First-principles data

## SrMg8Rh4 (space group I4/mmm)
r2SCAN results
states at the Fermi level: 0.45 per eV per atom

## Cu1 La2 Ru1 (space group P2₁/m)
r2SCAN results
states at the Fermi level: 0.57 per eV per atom

## ordered Zr₀.₂₅Ti₀.₇₅N (space group Pm3̄m)
r2SCAN results
states at the Fermi level: 0.41 per eV per atom

## Ga4 La2 Pt3 Rh1 (space group P4̄m2)
r2SCAN results
states at the Fermi level: 0.63 per eV per atom

## Ca2Pd2Pt (space group Immm)
r2SCAN results
states at the Fermi level: 0.27 per eV per atom

## Cr3 Mn3 S8 (space group R3̄m)
r2SCAN results
states at the Fermi level: 0.24 per eV per atom

## Cr2 Ni13 (space group P1̄)
r2SCAN results
states at the Fermi level: 1.16 per eV per atom

## N4 Ta3 Ti1 (space group Pm3̄m)
r2SCAN results
states at the Fermi level: 0.42 per eV per atom

## Zr4InGeC2 (space group P-6m2)
r2SCAN results
states at the Fermi level: 0.35 per eV per atom

## Al1 Ca1 Ga1 (space group P6̄m2)
r2SCAN results
states at the Fermi level: 0.41 per eV per atom

## As2 Ba1 Mn1 Ru1 (space group I4̄m2)
r2SCAN results
states at the Fermi level: 0.49 per eV per atom

## Au1 Sr4 (space group Pm3̄m)
r2SCAN results
states at the Fermi level: 0.71 per eV per atom

## Mn1 Ni9 Zr2 (space group P4/mmm)
r2SCAN results
states at the Fermi level: 0.40 per eV per atom

## La5HgTe4 (space group I4/m)
r²SCAN+rVV10 results
states at the Fermi level: 0.51 per eV per atom

## Ag2 In2 Sr1 (space group I4/mmm)
r2SCAN results
states at the Fermi level: 0.43 per eV per atom

## HfIrPdGa (space group F-43m)
r2SCAN results
states at the Fermi level: 0.50 per eV per atom

## Rh2 Sb1 Sr1 (space group R3̄m)
r2SCAN results
states at the Fermi level: 0.50 per eV per atom

## Cr3 Rh4 Si1 (space group I4/mmm)
r2SCAN results
states at the Fermi level: 0.71 per eV per atom

## Ag1 Ga3 Sr1 (space group I4mm)
r2SCAN results
states at the Fermi level: 0.33 per eV per atom

## Ag4 Au7 Pt1 (space group P1̄)
r2SCAN results
states at the Fermi level: 0.24 per eV per atom

## KIrV2O8 (space group C2/m)
r2SCAN results
states at the Fermi level: 0.15 per eV per atom

## La6Ir3In (space group P21/m)
r2SCAN results
states at the Fermi level: 0.62 per eV per atom

## In12 Ni1 Sc4 (space group Im3̄m)
r2SCAN results
states at the Fermi level: 0.32 per eV per atom

## C2 Fe1 Nb4 (space group Cmcm)
r2SCAN results
states at the Fermi level: 0.44 per eV per atom